Within PBEsol, BaVO2S (space group Pmm2) is found to have a unit cell volume (Z = 1) of 84.68 Å³ and a volume per atom of 16.94 Å³.
Within r2SCAN, Mg2RuSi (space group P63/mmc) is found to have a unit cell volume (Z = 2) of 134.7 Å³ and a volume per atom of 16.84 Å³.
Within r2SCAN, Mg3Pd (space group P63/mmc) is found to have a unit cell volume of 155.2 Å³, a number of atoms in the cell of 8 and a volume per atom of 19.40 Å³.
Ta12Cu3Ni (space group I4/mmm) was studied in HSE06, where its unit cell volume equals 528.7 Å³, its number of atoms in the cell equals 32 and its volume per atom equals 16.52 Å³.
HfMo2IrO8 (space group C2/m) was studied in PET-OMat-S (machine-learned potential), where its unit cell volume (Z = 2) equals 286.2 Å³.
AgCr2F7 (space group Pnma) was studied in r2SCAN, where its unit cell volume (40 atoms) equals 505.6 Å³.
Within PBEsol, BeZrIrAl (space group F-43m) is found to have a unit cell volume of 235.3 Å³, a number of formula units Z of 4 and a volume per atom of 14.71 Å³.
K2In (space group P6/mmm) was studied in AM05, where its unit cell volume equals 119.7 Å³ and its number of atoms in the cell equals 3.
Within rev-vdW-DF2, SnIrSSe3 (space group Pm) is found to have a unit cell volume (Z = 1) of 133.1 Å³.
Mo4Mn5CrFe2 (space group C2/m) was studied in SOGGA, where its unit cell volume (Z = 2) equals 285.4 Å³.
CI2Se4 (space group Pna21) was studied in LDA (remark: doubtful: it relaxed to a cell whose proportions differ from the given one's by over 8%), where its unit cell volume (Z = 4) equals 782.3 Å³ and its volume per atom equals 27.94 Å³.
Within LC-ωPBE, MgZn3S4 (space group C2/m) is found to have a unit cell volume of 258.2 Å³ and a number of formula units Z of 2.
Within PBEsol, Ba2OTe (space group P4/nmm) is found to have a unit cell volume (Z = 2) of 247.5 Å³.
Within PET-OMat-S (machine-learned potential), tin(IV) selenide (SnSe2) (space group Fd-3m) is found to have a unit cell volume of 1335 Å³ and a number of formula units Z of 16.
Within rev-vdW-DF2, BaAlSi (space group P-6m2) is found to have a unit cell volume (3 atoms) of 82.02 Å³.
Within r2SCAN+rVV10, Cu4SeCl4 (space group I-4) is found to have a unit cell volume (18 atoms) of 372.2 Å³ and a volume per atom of 20.68 Å³.
Within r2SCAN, Zr2Pd3NiAl2 (space group P3m1) is found to have a unit cell volume of 131.7 Å³ and a number of formula units Z of 1.
CuAuZnPbSe4 (space group I-4) was studied in PET-MAD-S 1.6 (machine-learned potential), where its unit cell volume (Z = 2) equals 407.5 Å³.
PdPt2Cu (space group P4/mmm) was studied in HSE06, where its unit cell volume equals 57.25 Å³ and its number of atoms in the cell equals 4.
Within rev-vdW-DF2, SiNBr (space group Pca21) is found to have a unit cell volume of 228.8 Å³ and a number of formula units Z of 4.
Within MACE-MPA-0 (machine-learned potential), LiAgGa2Te4 (space group I-4) is found to have a unit cell volume of 498.5 Å³, a number of atoms in the cell of 16 and a volume per atom of 31.16 Å³.
Within r2SCAN+SOC, Cu6ZnGe (space group P-6m2) is found to have a unit cell volume (Z = 1) of 96.79 Å³ and a volume per atom of 12.10 Å³.
Pt2Au (space group P-3m1) was studied in r2SCAN+SOC, where its unit cell volume equals 47.78 Å³ and its number of formula units Z equals 1.
Ti4CrMn6Fe (space group R-3m) was studied in r2SCAN, where its unit cell volume (hexagonal axes) equals 500.0 Å³, its number of formula units Z equals 3 and its volume per atom equals 13.89 Å³.
Within MACE-MPA-0 (machine-learned potential), YbNiIn2 (space group Cmcm) is found to have a unit cell volume (Z = 4) of 345.1 Å³ and a volume per atom of 21.57 Å³.
Within HSE06, CdHgS2 (space group I-42d) is found to have a unit cell volume (16 atoms) of 411.6 Å³ and a volume per atom of 25.72 Å³.
Within PBEsol, LaCuBi2 (space group P4/nmm) is found to have a unit cell volume (Z = 2) of 205.4 Å³.
lutetium oxychloride (LuOCl) (space group R-3m) was studied in r2SCAN+rVV10, where its unit cell volume (hexagonal axes) equals 326.2 Å³ and its number of atoms in the cell equals 18.
Rb2AuTaTe4 (space group Fddd) was studied in r2SCAN+rVV10, where its unit cell volume (64 atoms) equals 2377 Å³.
CaPbTe2 (space group R-3m) was studied in r2SCAN+rVV10, where its unit cell volume (hexagonal axes) equals 400.2 Å³ and its number of atoms in the cell equals 12.
Within SOGGA, Zr2TiNi (space group P4/mmm) is found to have a unit cell volume of 69.82 Å³ and a number of atoms in the cell of 4.
Within r2SCAN+rVV10, Cs2AgAuCl6 (space group I4/mmm) is found to have a unit cell volume (Z = 2) of 568.8 Å³ and a volume per atom of 28.44 Å³.